At the r²SCAN level, Bi1 C2 Zr3 [P63/mmc] shows a C11 of 269 GPa, a C12 of 102 GPa, a C13 of 86.8 GPa, a C33 of 241 GPa and a C44 of 83.0 GPa. At the r2SCAN+U level, Na3Fe(CO3)(PO4) [P21/m] shows a C11 of 107 GPa, a C12 of 28.1 GPa, a C13 of 49.0 GPa, a C22 of 140 GPa, a C23 of 57.9 GPa and a C33 of 154 GPa. According to r²SCAN, Y2NiAu3 [Pmm2] (remark: elastically unstable) has a C11 of 106 GPa, a C12 of 73.8 GPa, a C13 of 57.8 GPa, a C22 of 125 GPa, a C23 of 127 GPa and a C33 of 158 GPa. According to r2SCAN+U, Ca2 Mo1 O6 Y1 [C2/m] has a C46 of -9.6 GPa. At the r2SCAN+rVV10 level, F2 O6 P2 Sb1 [P-3] shows a C11 of 73.4 GPa, a C12 of 5.8 GPa, a C13 of 15.7 GPa, a C33 of 32.1 GPa, a C44 of 16.9 GPa and a C14 of -7.5 GPa. According to r²SCAN, P3 Tc2 [C2/m] has a C46 of -16.7 GPa. According to r2SCAN+U, F6 Ni1 Ru1 [R-3] has a C11 of 70.8 GPa, a C12 of 5.4 GPa, a C13 of 37.0 GPa, a C33 of 103 GPa, a C44 of 49.4 GPa and a C14 of -21.6 GPa. According to r2SCAN+rVV10, C5H8N10 [P21] has a C46 of 3.9 GPa. According to r²SCAN, Cu2 F3 [Imm2] has a C11 of 104 GPa, a C12 of 21.2 GPa, a C13 of 16.0 GPa, a C22 of 45.1 GPa, a C23 of 35.1 GPa and a C33 of 57.8 GPa. According to r²SCAN, MnFe3N4 [I-42m] has a C11 of 200 GPa, a C12 of 139 GPa, a C13 of 134 GPa, a C33 of 218 GPa, a C44 of 69.5 GPa and a C66 of 70.6 GPa. At the r²SCAN level, Fe3 Ge1 Mo2 [R-3m] shows a C11 of 372 GPa, a C12 of 143 GPa, a C13 of 116 GPa, a C33 of 362 GPa, a C44 of 101 GPa and a C14 of -0.4 GPa. At the r2SCAN+U level, Mg1 Mn4 O22 Si8 [P1] shows a C24 of -1.0 GPa, a C25 of 1.1 GPa, a C26 of 9.6 GPa, a C34 of -16.4 GPa, a C35 of 2.6 GPa and a C36 of 4.7 GPa. At the r2SCAN+rVV10 level, Ba3 Bi3 Sr2 [P63/mcm] shows a C11 of 66.5 GPa, a C12 of 21.2 GPa, a C13 of 10.7 GPa, a C33 of 44.1 GPa and a C44 of 15.0 GPa. According to r²SCAN, B4 Ba5 F2 O10 [C2/c] has a C46 of -4.6 GPa. According to r²SCAN, Ni4 Pt5 [P1] has a C45 of -22.1 GPa, a C46 of 12.7 GPa and a C56 of 1.1 GPa. According to r²SCAN, Ca2Bi2O5 [P-1] has a C44 of 33.2 GPa, a C55 of 32.5 GPa, a C66 of 20.3 GPa, a C14 of -4.5 GPa, a C15 of 0.5 GPa and a C16 of 5.9 GPa. According to r2SCAN+rVV10, C16H22La2O14P4 [P-1] has a C24 of -4.4 GPa, a C25 of 0.5 GPa, a C26 of -8.7 GPa, a C34 of -10.1 GPa, a C35 of -11.3 GPa and a C36 of -2.7 GPa. At the r²SCAN level, lead orthosilicate [P-1] shows a C44 of 11.2 GPa, a C55 of 10.5 GPa, a C66 of 29.3 GPa, a C14 of -0.7 GPa, a C15 of -0.5 GPa and a C16 of -9.5 GPa. At the r2SCAN+rVV10 level, As2 S1 Se2 [P-1] shows a C44 of 3.4 GPa, a C55 of 1.4 GPa, a C66 of 17.6 GPa, a C14 of -0.3 GPa, a C15 of -0.1 GPa and a C16 of -0.4 GPa. According to r²SCAN, La8RhGa2 [C2/m] has a C44 of 21.3 GPa, a C55 of 8.4 GPa, a C66 of 21.6 GPa, a C15 of -1.9 GPa, a C25 of 1.3 GPa and a C35 of -5.9 GPa. At the r²SCAN level, Al9 Sr5 [R-3m] shows a C11 of 94.8 GPa, a C12 of 23.0 GPa, a C13 of 20.8 GPa, a C33 of 94.8 GPa, a C44 of 33.7 GPa and a C14 of 8.4 GPa. According to r2SCAN+rVV10, H1 K3 Mo1 O1 S4 [Pmn21] has a C44 of 10.5 GPa, a C55 of 13.4 GPa and a C66 of 11.5 GPa. According to r²SCAN, La1 Mg2 Ni2 [C2/m] has a C46 of -6.7 GPa. According to r2SCAN+rVV10, Gd1 S2 Tl1 [R-3m] has a C11 of 93.2 GPa, a C12 of 27.0 GPa, a C13 of 33.5 GPa, a C33 of 86.1 GPa, a C44 of 29.8 GPa and a C14 of 11.5 GPa.